Simulation summary

| Crystal | Symmetry | Functional | Result |
|---|---|---|---|
| W5TcAs12 | P1 | DFT (r2SCAN) | cell volume V (36 atoms) 610.2 Å³ |
| Cu1 Ir1 Sn2 Ti2 | I-42d, #122 | DFT (r2SCAN) | cell volume V (24 atoms) 451.9 Å³; volume per atom 18.83 Å³ |
| Cs2 Hf1 S3 | Cmcm, #63 | DFT (r2SCAN) | cell volume V 808.8 Å³; number of formula units Z 4 |
| Ba2 Ni1 O6 Pd1 | R3, #146 | PET-OMat-S (machine-learned potential) | cell volume V (hexagonal axes) 460.0 Å³; number of formula units Z 3 |
| YIrB | P21/c | DFT (r2SCAN) | cell volume V (12 atoms) 200.8 Å³ |
| Ag2 Br8 K1 Mo1 | P-1, #2 | r²SCAN+U+rVV10 | cell volume V 339.5 Å³; number of atoms in the cell 12; volume per atom 28.29 Å³ |
| Al8 Ga1 N10 Sc1 | C2/m, #12 | PET-OMat-S (machine-learned potential) | cell volume V 355.3 Å³; number of formula units Z 2 |
| Se1 Ta1 Te3 Zr1 | P3m1, #156 | vdW-DF3-opt2 | cell volume V 161.6 Å³; number of atoms in the cell 6 |
| O4 Ti1 V2 | P-1, #2 | r²SCAN+U | cell volume V 74.69 Å³; number of atoms in the cell 7; volume per atom 10.67 Å³ |
| In4 Pd1 Y5 | P4/mmm, #123 | r²SCAN+D3(BJ) | cell volume V 250.5 Å³; number of atoms in the cell 10 |
| Cd2 Mg1 S3 | I-4m2, #119 | DFT (PBEsol) | cell volume V 288.1 Å³; number of formula units Z 2 |
| Ge1 Hf1 Si3 Ti1 | C2, #5 | DFT (r2SCAN) | cell volume V 185.7 Å³; number of formula units Z 2 |
| Br2 Ca1 O6 | C2/c, #15 | DFT (r2SCAN) | cell volume V 544.3 Å³; number of atoms in the cell 36; volume per atom 15.12 Å³ |
| Mo1 Nb1 Se6 W1 | Cm, #8 | HSE06+D3(BJ) | cell volume V 344.4 Å³; number of atoms in the cell 18 |
| NiAs-type TiS | - | PET-OMat-S (machine-learned potential) | cell volume V (4 atoms) 59.07 Å³ |
| Se4 W1 Zr1 | P3m1, #156 | r²SCAN+rVV10 | cell volume V 139.1 Å³; number of atoms in the cell 6 |